Simulation summary

1. hexagonal La(HSO4)3 (space group P63, #173): HSE06 theoretical min. direct gap 7.69 eV, theoretical band-gap energy (incl. SOC) 7.59 eV
2. CoSb3 skutterudite: r2SCAN-L theoretical band gap 0.25 eV; vs experimental value: band gap 0.04 eV (skutterudite, p-type, low-temperature quantum oscillations, Shubnikov-de Haas)
3. Cu2ZnSnS4 (space group I-4): r2SCAN orientation-averaged linear CTE (1000 K) 11.0 ×10⁻⁶ K⁻¹, orientation-averaged linear CTE (1300 K) 11.1 ×10⁻⁶ K⁻¹
4. Pd (111)–single-layer BiOBr interface: r2SCAN+rVV10 unrelaxed W_sep 0.649 J m⁻², interface distance d 2.53 Å, work function Φ of the contact 5.31 eV, vacuum level shift on adding the 2D layer -0.680 eV
5. tetragonal FeCoAl2 (space group P4/mmm, #123), P4/mmm chemical order, 33% hetero-pairs: MACE-MPA-0 (machine-learned potential) atomic volume 11.6 Å³ per atom
6. zinc-blende GaSb (space group F-43m), Ga on Sb's site next to a vacancy of Sb: HSE06 (remark: Ga_Sb–v_Sb(0) may not be converged; Ga_Sb–v_Sb can rearrange into a lower defect; Ga_Sb(0) may not be converged; v_Sb can rearrange into a lower defect) pairing energy for p-type limit, EF = Ev (> 0 is attractive) 0.42 eV, pairing energy for neutral defects (> 0 is attractive) 0.93 eV
7. rhombohedral PtHgF6 (space group R-3, #148): PBEsol bulk modulus B 29 GPa
8. (110) NaAlSi2O6 jadeite surface: r2SCAN+rVV10 surface energy γ 1.10 J m⁻²
9. monoclinic Cs2Ba3Cu2Sb2S10 (space group C2/m, #12): r2SCAN+rVV10 EFG tensor eigenvalue Vzz for Cs -5.05 ×10²¹ V/m², ηQ(Cs) 0.27, absolute value of the nuclear quadrupole coupling constant of cesium 0.419 MHz, highest ν_NQR(Cs) 0.089 MHz, EFG tensor eigenvalue Vzz for Cu -2.54 ×10²¹ V/m², ηQ(Cu) 0.98
10. orthorhombic In2NP (space group Pmc21, #26): HISS theoretical min. direct gap 0.647 eV
11. orthorhombic YMg5Rh2 (space group Immm, #71): r2SCAN Drude plasma energy ħΩ_p 4.33 eV, Fermi velocity vF (rms) 5.74 ×10⁵ m/s, ρλ 16.8 ×10⁻¹⁶ Ω m², lowest plasma frequency ωp 3.90 eV, Drude plasma energy (maximum over directions) 4.74 eV, product of bulk resistivity and mean free path (ρ0λ) along the optimal axis 13.4 ×10⁻¹⁶ Ω m²
12. tetragonal TiTaN2 (space group P4/mmm, #123), Si in dilute solid solution: r2SCAN (remark: it replaces Ta; with a chemical potential of -1.56 eV for the replaced atom) solution energy relative to the elemental solute 0.44 eV